We ran r²SCAN on intermetallic VPd6Sn (P4/mmm) and found that its normalized volume derivative of the magnetic moment, (V/M)(dM/dV) is 1.38 and its bulk modulus is 174 GPa. We ran r²SCAN on the barium strontium tantalum oxide Ba2SrTaO6 (C2/m) and found that its normalized volume derivative of the magnetic moment, (V/M)(dM/dV) is 0.26 and its bulk modulus is 102 GPa. When Co5Ga (C2/m) is calculated with r²SCAN, the normalized volume derivative of the magnetic moment, (V/M)(dM/dV) is 0.60 and the bulk modulus is 185 GPa. When the hafnium iron silicide HfFe2Si2 (Pbcm) is calculated with r²SCAN, the normalized volume derivative of the magnetic moment, (V/M)(dM/dV) is 2.64 and the bulk modulus is 171 GPa. We ran r²SCAN on Y4Mg3Mn2 (P2/m) and found that its normalized volume derivative of the magnetic moment, (V/M)(dM/dV) is 0.41 and its bulk modulus is 42.9 GPa. We ran r²SCAN on the copper platinum fluoride CuPtF6 (P-1) and found that its normalized volume derivative of the magnetic moment, (V/M)(dM/dV) is 0.02 and its bulk modulus is 42.9 GPa. We ran r²SCAN on intermetallic Ti2MnRh9 (P4/mmm) and found that its normalized volume derivative of the magnetic moment, (V/M)(dM/dV) is 0.73 and its bulk modulus is 239 GPa. When intermetallic HfZr2Zn2 (P4/mbm) is calculated with r²SCAN, the normalized volume derivative of the magnetic moment, (V/M)(dM/dV) is 12.5 and the bulk modulus is 108 GPa. We ran r²SCAN on the zinc nickel chromium selenide ZnNiCr4Se8 (F-43m) and found that its normalized volume derivative of the magnetic moment, (V/M)(dM/dV) is 0.51. We ran r²SCAN on intermetallic Mn2MoAl (Fm-3m) and found that its normalized volume derivative of the magnetic moment, (V/M)(dM/dV) is 1.10 and its bulk modulus is 132 GPa. We ran r²SCAN on intermetallic MnFe3Al2 (Cmmm) and found that its normalized volume derivative of the magnetic moment, (V/M)(dM/dV) is 0.95 and its bulk modulus is 127 GPa. When intermetallic ScCoZn11 (C2/m) is calculated with r²SCAN, the normalized volume derivative of the magnetic moment, (V/M)(dM/dV) is 2.65 and the bulk modulus is 100 GPa. We ran r²SCAN on intermetallic TaV4Fe5 (P4/mmm) and found that its normalized volume derivative of the magnetic moment, (V/M)(dM/dV) is 2.64 and its bulk modulus is 128 GPa. When pyrochlore Ru2Tl2O7 is calculated with r²SCAN, the normalized volume derivative of the magnetic moment, (V/M)(dM/dV) is 0.43 and the bulk modulus is 172 GPa. When intermetallic Zr2FeRu (Fm-3m) is calculated with r²SCAN, the normalized volume derivative of the magnetic moment, (V/M)(dM/dV) is 2.41 and the bulk modulus is 162 GPa. We ran r²SCAN on the neodymium iron germanide NdFe2Ge2 (I4/mmm) (remark: 4f moments left out) and found that its normalized volume derivative of the magnetic moment, (V/M)(dM/dV) is 0.61 and its bulk modulus is 107 GPa.